DFT results

Sr3Ge2O7 (I4/mmm) by r2SCAN+rVV10 → energy of the self-trapped hole level above the valence band maximum 1.42 eV, hole self-trapping energy 0.46 eV
Al2TeO6 (No. 150) by r²SCAN → energy of the self-trapped hole level above the valence band maximum 1.92 eV, hole self-trapping energy 0.75 eV
C6H6O8N4F4 (No. 14) by r2SCAN+rVV10 → energy of the self-trapped hole level above the valence band maximum 2.73 eV, hole self-trapping energy 1.119 eV